Computed values

According to WC, Rb3SeO4F in P-43m has a formation energy of -1.69 eV/atom. According to HSE06+D3, Ag1 C1 N1 O1 in No. 63 (at a pressure of 8 GPa) has a theoretical lowest direct bandgap of 3.162 eV and a hole conductivity effective mass (directional harmonic mean) of 0.822 m0. According to r²SCAN, Li2MgSnS4 in I-4 has an E above hull of 0.0 meV atom⁻¹, an energy of cohesion of 3.71 eV/atom, a density of 2.66 g cm⁻³ and a formation energy per atom including spin-orbit coupling of -1.217 eV/atom. According to r²SCAN, LaPdAuSn in P63mc has a volume-normalized absorption cross section of a small nanosphere in water (400–700 nm) of 19 μm²/μm³ and a volume-normalized absorption cross section of a small nanosphere in water (700–1350 nm) of 9.3 μm²/μm³. At the r²SCAN level, Ca1 Fe3 Si2 in No. 191 shows a net magnetic moment μ of 0.00 Bohr magnetons per atom. At the r²SCAN level, Ge1 Li2 O4 Rb2 in No. 2 (temperature: 300 K) shows a κ<sub>ph</sub> of 1.2 W/m·K, a k<sub>L</sub> (no isotope scattering) of 1.3 W/m·K, a κ<sub>lat</sub> (grain size 100 nm) of 1.1 W/m·K, a thermal diffusivity due to phonons of 0.58 mm²/s, a C<sub>V</sub>/V of 2.17 MJ/(m³ K) and a heat-capacity-weighted relative anharmonic linewidth (% of phonon frequency) of 4.2. According to r²SCAN, FeCo10B3 in Fm-3m has a volume of 9.9 A^3/atom. According to r²SCAN, C2 Ga2 Ta1 V3 in No. 156 has a volume of 12.4 A^3/atom. At the r²SCAN+rVV10 level, La3Pd3Te4 in I-43d shows a C11 of 124 GPa, a C12 of 61.5 GPa and a C44 of 28.9 GPa. According to r²SCAN, Ni2CrSe4 in P-1 has a Ni 3d PDOS per atom integrated over occupied states of 8.6, a Ni 3d-band center vs. E<sub>F</sub> (occupied states) of -2.62 eV, a Cr 3d PDOS per atom integrated over occupied states of 4.8, a Cr 3d-band center vs. E<sub>F</sub> (occupied states) of -2.52 eV, a Se 4p PDOS per atom integrated over occupied states of 4.6 and a Se 4p-band center vs. E<sub>F</sub> (occupied states) of -3.64 eV. At the r²SCAN level, B1 Ta1 V1 in No. 62 shows a real part of the dielectric function at 633 nm of 3.5 and a dielectric loss factor ε″ at 633 nm wavelength of 23. At the r²SCAN level, LiCu2BP2O8(OH)2 in C2/c shows a √⟨u_a²⟩ of P at 298 K of 0.074 angstrom, a root-mean-square displacement of phosphorus atoms along b at 298 K of 0.068 angstrom, a u<sub>rms</sub> of P along c at 298 K of 0.067 angstrom, a √⟨u_a²⟩ of O at 298 K of 0.099 angstrom, a root-mean-square displacement of oxygen atoms along b at 298 K of 0.090 angstrom and a u<sub>rms</sub> of O along c at 298 K of 0.090 angstrom. According to Meep, on r²SCAN, β-molybdenum monoboride has an extinction ratio of the wire-grid polarizer at 365 nm of 27.9 dB and a TM transmittance of the wire grid at 365 nm of 65 %. According to an optimally tuned hybrid (PBE-based), wolframite indium tantalate in No. 13 has a tuned fraction of short-range exact exchange of 23.7 % and a spread of the Wannier function used for tuning of 1.10 Å². According to GGA-PBEsol, Ga1 Ge1 Sb1 in No. 166 has a C33 of 116.0 GPa, a C44 of 26.77 GPa, a Poisson's ratio (Hill) of 0.267, an empirical-model Hv of 4.545 GPa, a longitudinal wave speed c<sub>L</sub> in a polycrystal of 4.158 km/s and a polycrystalline transverse sound velocity of 2.344 km/s. At the r²SCAN level, O7 Te3 Tl2 in No. 2 shows an average Bader volume per Tl atom of 29.4 Å³, an average Bader volume per Te atom of 19.0 Å³ and an average Bader volume per O atom of 15.1 Å³.